Calculated properties

- Ba4Mn3ScO12 (R-3m, #166): r2SCAN+U mean Bader charge (Ba) 1.61 e, mean Bader charge (Mn) 1.96 e, mean Bader charge (Sc) 2.09 e, mean Bader charge (O) -1.20 e
- Ni(NO3)2·6H2O (P-1, #2): r2SCAN+U+rVV10 mean Bader charge (N) 0.90 e, mean Bader charge (H) 0.64 e, mean Bader charge (Ni) 1.41 e, mean Bader charge (O) -0.91 e
- N2S3Cl2 (P21, #4): r2SCAN+rVV10 mean Bader charge (N) -1.46 e, mean Bader charge (S) 1.28 e, mean Bader charge (Cl) -0.46 e
- C7H19IN2 (P21, #4): r2SCAN+rVV10 mean Bader charge (C) 0.11 e, mean Bader charge (H) 0.12 e, mean Bader charge (N) -1.15 e, mean Bader charge (I) -0.72 e
- Ca3RhIn3Sn2 (P-62m): r2SCAN mean Bader charge (Ca) 1.36 e, mean Bader charge (Rh) -1.25 e, mean Bader charge (In) -0.08 e, mean Bader charge (Sn) -1.30 e
- Y2MnScS6 (P21/c, #14): r2SCAN mean Bader charge (Y) 2.05 e, mean Bader charge (Mn) 1.36 e, mean Bader charge (Sc) 1.85 e, mean Bader charge (S) -1.22 e
- Tl3TiOF5 (P1, #1): r2SCAN mean Bader charge (Tl) 0.86 e, mean Bader charge (Ti) 2.41 e, mean Bader charge (O) -1.09 e, mean Bader charge (F) -0.78 e
- ZnVTeO6 (C2/c): r2SCAN mean Bader charge (Zn) 1.46 e, mean Bader charge (V) 2.20 e, mean Bader charge (Te) 3.41 e, mean Bader charge (O) -1.18 e
- NaFePO4 (Pnma): r2SCAN+U mean Bader charge (Na) 0.89 e, mean Bader charge (Fe) 1.48 e, mean Bader charge (P) 3.86 e, mean Bader charge (O) -1.56 e
- K2ThCl8 (C2/m): r2SCAN+rVV10 mean Bader charge (K) 0.88 e, mean Bader charge (Th) 2.63 e, mean Bader charge (Cl) -0.55 e
- Ti8Sn2C3N3 (P-3m1, #164): r2SCAN mean Bader charge (Ti) 1.63 e, mean Bader charge (Sn) -0.88 e, mean Bader charge (C) -1.90 e, mean Bader charge (N) -1.87 e
- ScHf2Sb (Cmcm): r2SCAN mean Bader charge (Sc) 1.44 e, mean Bader charge (Hf) 0.26 e, mean Bader charge (Sb) -1.97 e